Calculated properties

tetragonal Y₃MgCo₂ (space group P4/mmm); r2SCAN; density of states at the Fermi level: 0.44 per eV per atom